Computed values

Compound & Symmetry & Theory & Larger m*_DOS of the two carrier types (r2SCAN) [m_e] \\
\hline
monoclinic PdIBr & P2₁ & a calculation of effective masses (r2SCAN on HSE06+D3's structure, without spin-orbit coupling) & 1.64 \\